Calculated properties

SnMgGe₂Cl₈ (P1̄) by r2SCAN+rVV10 → electron mass within layers 1.3 m_e, electron density of states mass 1.6 m_e, effective density of conduction states at 300 K 5.3e+19 per cm³, distance to the next conduction band 0.16 eV, hole mass 1.5 m_e, hole mass within layers 1.4 m_e
C₅H₈O₅Zn (P2₁/c) by r2SCAN+rVV10 → electron mass within layers 18 m_e, electron density of states mass 10 m_e, effective density of conduction states at 300 K 8.1e+20 per cm³, distance to the next conduction band 0.00 eV, hole mass 11 m_e, hole mass within layers 10 m_e